Compound, Space group, Method, Result
RbMo2O6, "Fd-3m, #227", LDA, volume of the unit cell 1056 Å³; number of atoms in the cell 72; volume per atom 14.66 Å³
CuAl2-type Ta2Ni, -, EAM (force field), volume of the unit cell 185.2 Å³; number of atoms in the cell 12
RbTl4F5, "I4/m, #87", r2SCAN, volume of the unit cell 435.2 Å³; number of formula units Z 2
ordered Ga0.5Al1.5O3, "Cm, #8", MACE-MPA-0+D3(BJ) (machine-learned potential), volume of the unit cell (20 atoms) 190.3 Å³
Pb3SnSe4, I4/mmm, PBEsol, volume of the unit cell 446.5 Å³; number of atoms in the cell 16
LaNi9Ge2, "I41/amd, #141", r2SCAN, volume of the unit cell (Z = 4) 613.4 Å³; volume per atom 12.78 Å³
BaCrS2, "P4/nmm, #129", LDA, volume of the unit cell 177.3 Å³; number of atoms in the cell 8
MgAl2GeAs4, "Pmn21, #31", r2SCAN, volume of the unit cell (Z = 2) 380.0 Å³
BaSrRu4Ge2AsP, "Amm2, #38", r2SCAN, volume of the unit cell 399.1 Å³; number of formula units Z 2
Ga4N2PAs, "P-42m, #111", PET-MAD-S 1.6 (machine-learned potential), volume of the unit cell (8 atoms) 127.8 Å³
Cd2ZnSeSTe, "C2, #5", HSE06, volume of the unit cell 665.0 Å³; number of formula units Z 4; volume per atom 27.71 Å³
TiW3Co8, "P-4m2, #115", EAM (force field), volume of the unit cell 154.8 Å³; number of formula units Z 1; volume per atom 12.90 Å³
BaFe2Te2Se, "Amm2, #38", r2SCAN, volume of the unit cell 709.0 Å³; number of atoms in the cell 24
Fe4PtMn4, "I4/mmm, #139", SevenNet-l3i5 (machine-learned potential), volume of the unit cell (18 atoms) 200.0 Å³
Sn4WSiO9, "I-4, #82", r2SCAN, volume of the unit cell 599.4 Å³; number of atoms in the cell 30; volume per atom 19.98 Å³
W2TeS3, Cm, r²SCAN+rVV10, volume of the unit cell 241.7 Å³; number of atoms in the cell 12
Rb2MgCrF6, "I4/mmm, #139", r²SCAN+U, volume of the unit cell (20 atoms) 287.2 Å³; volume per atom 14.36 Å³
GaAlAs2, C2/m, vdW-DF-C09, volume of the unit cell (16 atoms) 385.0 Å³
ScInTe3, "Fddd, #70", r2SCAN, volume of the unit cell (80 atoms) 2589 Å³; volume per atom 32.36 Å³
Ga2SiO5, Pnma, r2SCAN, volume of the unit cell (Z = 4) 360.0 Å³
Pt3Zn, "P2/m, #10", r2SCAN, volume of the unit cell 177.5 Å³; number of formula units Z 3
TiIrGa, "P63/mmc, #194", PBEsol, volume of the unit cell (Z = 2) 86.67 Å³; volume per atom 14.45 Å³
Ca2AsI, "P3m1, #156", PBEsol, volume of the unit cell (Z = 1) 133.3 Å³
calcite-type SrCO3, R-3c, HSE06, "volume of the unit cell (hexagonal axes, 30 atoms) 436.6 Å³"